DFT results

titanium niobium nitride (Ti4NbN5) [No. 12] was studied in r2SCAN, where its lightness (L*) equals 91, its CIELAB a* (+ red, − green) equals -4, its color parameter b* equals 27 and its C*ab equals 27.
lanthanum iridium gallium phosphide (La2Ir4GaP3) [No. 115] was studied in r2SCAN, where its lightness (L*) equals 72, its CIELAB a* (+ red, − green) equals 3, its color parameter b* equals 3 and its C*ab equals 4.
Within r2SCAN, the Ba-Ag-Zn compound BaAg9Zn3 [No. 12] is found to have a lightness (L*) of 91, a CIELAB a* (+ red, − green) of 0.00, a color parameter b* of 4 and a C*ab of 4.
Within r2SCAN, the La-Pd-Au-Zn compound La2Pd4AuZn3 [No. 115] is found to have a lightness (L*) of 76, a CIELAB a* (+ red, − green) of 6, a color parameter b* of 2 and a C*ab of 6.